First-principles data

At the r2SCAN+rVV10 level, SnPbK2Sb2 (space group P3m1) shows an energy above hull of 93 meV/atom, a cohesive energy of 2.66 eV/atom, a density of 5.50 g/cm³ and a formation energy with spin-orbit coupling of -0.324 eV/atom.

According to r²SCAN, CaAg2Ga (space group R-3m) has a states at the Fermi level of 0.37 per eV per atom.

According to r2SCAN+U, TaMnBa2O6 (space group C2/c) has a shear modulus of 85.0 GPa, a Young's modulus of 214 GPa, a Poisson ratio of 0.26, a density of 7.50 g/cm³, a hydrostatic bulk modulus of 147 GPa and a universal anisotropy index of 0.28.

According to GGA-PBEsol, Ag2Ni2CoRh (space group P1) has a volume of 13 Å³ per atom.

At the r2SCAN+rVV10 and r2SCAN level, Bi2MgCaBa (space group Cmc2_1) shows a strongest Raman line of 129 cm-1, a strongest Raman line percent of area of 21, a strongest Raman line efficiency of 2500 ×10⁻⁹ per cm per sr, a total Raman efficiency of 12000 ×10⁻⁹ per cm per sr and a mean electronic permittivity of 10.74.

According to r2SCAN+rVV10 shifted to the HSE06 gap, ordered Cs0.5Li0.5CuI2 (space group I222) has a refractive index at long wavelengths of 1.90, an electronic permittivity of 3.61, a refractive index at 589 nm of 1.96, a birefringence at long wavelengths of 0.055, a birefringence at 589 nm of 0.049 and a Abbe number of 21.

At the r2SCAN+rVV10 level, InHgCl (space group I4/mmm) shows a field gradient Vzz (In) of -6.81 ×10²¹ V/m², a field gradient's asymmetry (In) of 0.00, a quadrupole coupling size (In) of 127 MHz, a highest NQR line (In) of 21.2 MHz, a field gradient Vzz (Cl) of 0.24 ×10²¹ V/m² and a field gradient's asymmetry (Cl) of 0.00.

According to r²SCAN, Co2CaCP (space group Cmcm) has a quadrupole coupling size (Co) of 43.2 MHz, a highest NQR line (Co) of 9.22 MHz, a field gradient Vzz (C) of -3.45 ×10²¹ V/m², a field gradient's asymmetry (C) of 0.53, a field gradient Vzz (P) of 1.40 ×10²¹ V/m² and a field gradient's asymmetry (P) of 0.50.